First-principles data

Pb2(C2O4)Br2 (C2/m) | r²SCAN+rVV10 | distance to the convex hull 45 meV per atom | cohesion energy 4.86 eV atom⁻¹ | theoretical density 6.36 g/cc | formation enthalpy with spin-orbit coupling -1.194 eV atom⁻¹
Li2YbGeOS3 (Cm) | DFT-r2SCAN | distance to the convex hull 104 meV per atom | cohesion energy 4.19 eV atom⁻¹ | theoretical density 4.39 g/cc | formation enthalpy with spin-orbit coupling -1.579 eV atom⁻¹
NdErO2(CN2) (P3m1) | DFT-r2SCAN (remark: 4f levels left out) | distance to the convex hull 24 meV per atom | theoretical density 6.24 g/cc
Li3FeO4 (P2/c) | r²SCAN+U | distance to the convex hull 0.0 meV per atom | theoretical density 3.57 g/cc
Sr3Fe3N5 (P-1) | DFT-r2SCAN | distance to the convex hull 0.0 meV per atom | cohesion energy 4.59 eV atom⁻¹ | theoretical density 5.11 g/cc
Li2MnSnCl8 (P2/m) | r²SCAN+U+rVV10 | distance to the convex hull 49 meV per atom | theoretical density 2.94 g/cc | formation enthalpy with spin-orbit coupling -1.539 eV atom⁻¹
AlTe (P-3m1) | r²SCAN+rVV10 | distance to the convex hull 6 meV per atom | cohesion energy 3.56 eV atom⁻¹ | theoretical density 4.08 g/cc | formation enthalpy with spin-orbit coupling -0.426 eV atom⁻¹
MgMn2V4O12 (C2) | r²SCAN+U | distance to the convex hull 87 meV per atom | theoretical density 3.53 g/cc
RbBiCu2F8 (I422) | DFT-r2SCAN | distance to the convex hull 30 meV per atom | cohesion energy 3.78 eV atom⁻¹ | theoretical density 5.31 g/cc | formation enthalpy with spin-orbit coupling -2.239 eV atom⁻¹
Pb6In10S21 (C2/m) | DFT-r2SCAN | distance to the convex hull 2 meV per atom | cohesion energy 3.52 eV atom⁻¹ | theoretical density 5.99 g/cc | formation enthalpy with spin-orbit coupling -0.699 eV atom⁻¹
C5H4N2O5Sr (P2_1/c) | r²SCAN+rVV10 | distance to the convex hull 150 meV per atom | cohesion energy 5.33 eV atom⁻¹ | theoretical density 2.61 g/cc
Cs4Mn3SnCl12 (Im-3m) | r²SCAN+U+rVV10 | distance to the convex hull 15 meV per atom | theoretical density 3.66 g/cc | formation enthalpy with spin-orbit coupling -1.883 eV atom⁻¹